{"compound": "La2BaP", "space_group": "R3m, #160", "method": "r²SCAN+rVV10", "volume of the unit cell (hexagonal axes) [Å³]": 477.8, "number of atoms in the cell": 12, "volume per atom [Å³]": 39.82}
{"compound": "In3Pd2Hf3", "space_group": "P-62m, #189", "method": "DFT (r2SCAN)", "unit-cell volume [Å³]": 160.1, "number of atoms in the cell": 8}
{"compound": "SnS3", "space_group": "P21/m, #11", "method": "r²SCAN+rVV10", "volume of the conventional unit cell (16 atoms) [Å³]": 390.6}
{"compound": "CuRh5Sc2B2", "space_group": "P4/mbm, #127", "method": "DFT (r2SCAN)", "unit cell volume [Å³]": 259.0, "number of formula units Z": 2, "volume per atom [Å³]": 12.95}
{"compound": "U2I6Br", "space_group": "P1, #1", "method": "r²SCAN+U", "unit cell volume (9 atoms) [Å³]": 480.9}
{"compound": "Sc4P2SbAsO16", "space_group": "Immm, #71", "method": "DFT (r2SCAN)", "unit cell volume [Å³]": 497.7, "number of formula units Z": 2}
{"compound": "La3B2C2N2", "space_group": "C2/m, #12", "method": "CHGNet 0.3.0 (machine-learned potential)", "unit cell volume (18 atoms) [Å³]": 289.6}
{"compound": "BCl3", "space_group": "P63/m", "method": "DFT (r2SCAN)", "volume of the conventional unit cell (8 atoms) [Å³]": 222.1}
{"compound": "Tl2Zn", "space_group": "I4/mcm, #140", "method": "DFT (LDA)", "volume of the unit cell [Å³]": 273.3, "number of atoms in the cell": 12}
{"compound": "PdLiGeO4", "space_group": "Imma, #74", "method": "DFT (r2SCAN)", "unit-cell volume [Å³]": 300.4, "number of atoms in the cell": 28}
{"compound": "Ba3Ge15Si8", "space_group": "R3c", "method": "DFT (r2SCAN)", "unit cell volume (hexagonal axes) [Å³]": 3608, "number of formula units Z": 6}
{"compound": "Fe3BiO6", "space_group": "Pc, #7", "method": "r²SCAN+U+rVV10", "unit cell volume [Å³]": 892.8, "number of atoms in the cell": 80, "volume per atom [Å³]": 11.16}
{"compound": "Pb2Cu5Ni10V3", "space_group": "Pmm2, #25", "method": "DFT (r2SCAN)", "conventional cell volume (20 atoms) [Å³]": 262.8}
{"compound": "Mg6P3As", "space_group": "R-3m, #166", "method": "DFT-PBEsol", "unit-cell volume (hexagonal axes) [Å³]": 656.0, "number of formula units Z": 3}
{"compound": "VPuNaCl6", "space_group": "P-31c, #163", "method": "r²SCAN+U", "cell volume (18 atoms) [Å³]": 476.3}
{"compound": "Sn5Rh3Y2", "space_group": "Cmc21, #36", "method": "r²SCAN+rVV10", "unit cell volume [Å³]": 830.4, "number of atoms in the cell": 40}
{"compound": "W2TiTa2C5", "space_group": "C2/m, #12", "method": "DFT (LDA)", "unit cell volume (Z = 2) [Å³]": 206.1, "volume per atom [Å³]": 10.30}
{"compound": "MgGeO3", "space_group": "P4mm", "method": "r²SCAN+D3(BJ)", "unit cell volume (Z = 1) [Å³]": 55.37}
{"compound": "CaO2", "space_group": "I4/mcm, #140", "method": "r²SCAN+rVV10", "conventional cell volume [Å³]": 135.4, "number of atoms in the cell": 12}
{"compound": "InSe", "space_group": "R3m", "method": "MACE-MPA-0+D3(BJ) (machine-learned potential)", "conventional cell volume (hexagonal axes, Z = 6) [Å³]": 362.2, "volume per atom [Å³]": 30.19}
{"compound": "AsInS2Te", "space_group": "Imm2", "method": "PET-OMat-S (machine-learned potential)", "unit cell volume (20 atoms) [Å³]": 639.9}
{"compound": "SrPd2AsSb", "space_group": "I4mm", "method": "PET-MAD-S 1.6 (machine-learned potential)", "unit cell volume [Å³]": 218.2, "number of atoms in the cell": 10}
{"compound": "WTi", "space_group": "Cmmm, #65", "method": "DFT (r2SCAN)", "unit cell volume (Z = 2) [Å³]": 64.00}
{"compound": "Al4SiC2", "space_group": "Fd-3m, #227", "method": "DFT (r2SCAN)", "cell volume V [Å³]": 777.8, "number of atoms in the cell": 56, "volume per atom [Å³]": 13.89}